When TiV3Mn6Fe8Si6 (P-3m1) is calculated with r²SCAN, the volume of the unit cell (Z = 1) is 263.5 Å³ and the volume per atom is 10.98 Å³.
We ran r2SCAN+U on FeReO4 (P21212) and found that its unit cell volume is 127.6 Å³ and its number of formula units Z is 2.
We ran PET-OMat-S (machine-learned potential) on S4 Se1 Sr5 (C2/m) and found that its unit-cell volume is 570.7 Å³ and its number of formula units Z is 2.
When Bi2 Mg1 Sr1 (P4/nmm) is calculated with r2SCAN+rVV10, the conventional cell volume is 252.7 Å³, the number of atoms in the cell is 8 and the volume per atom is 31.59 Å³.
We ran HSE on scandium oxyiodide (P6cc) and found that its cell volume is 1084 Å³, its number of formula units Z is 12 and its volume per atom is 30.10 Å³.
We ran r²SCAN on Li2Cu2PuS4 (C2/m) and found that its unit-cell volume (Z = 2) is 334.4 Å³.
When NbPd5Zn (P4/mmm) is calculated with r²SCAN, the cell volume V (7 atoms) is 109.5 Å³.
We ran PET-OMat-S (machine-learned potential) on N2 Sc3 Y1 (P63/mmc) and found that its unit cell volume (12 atoms) is 203.3 Å³.
We ran GGA-PBE on GdCu2In (Fm-3m) and found that its conventional cell volume (16 atoms) is 300.6 Å³.
We ran HSE03 on In1 N4 Sc3 (Cmmm) and found that its cell volume V is 186.9 Å³, its number of atoms in the cell is 16 and its volume per atom is 11.68 Å³.
We ran r2SCAN+rVV10 on SnSeTe (P21/m) and found that its cell volume V is 176.8 Å³ and its number of formula units Z is 2.
When Al1 Ta1 (P-6m2) is calculated with TM, the unit cell volume (2 atoms) is 33.76 Å³.
When L12 PdCu3 is calculated with OFR2, the unit cell volume (4 atoms) is 48.89 Å³.
When α-Zr (P63/mmc) is calculated with EAM (force field), the cell volume V (2 atoms) is 46.37 Å³.
We ran r²SCAN on Cs2 K1 O6 Os1 (Imm2) and found that its volume of the conventional unit cell (20 atoms) is 372.0 Å³.
When Cr1 Pb4 S2 Te3 (I4mm) is calculated with PET-OMat-S (machine-learned potential), the unit cell volume (Z = 2) is 605.9 Å³ and the volume per atom is 30.30 Å³.